* Au3Hg (space group Pm-3m), (211) surface: GGA-PBEsol work function 4.92 eV
* Sn2Ag2Sr(101) surface (space group No. 139): r²SCAN+rVV10 work function 3.37 eV
* FeHfSi2(011) surface (space group No. 71), Hf-terminated, with Si beneath: r²SCAN work function 3.98 eV
* Mo4W5(100) surface (space group No. 12), 4.7 Å film: GGA-PBEsol work function 4.37 eV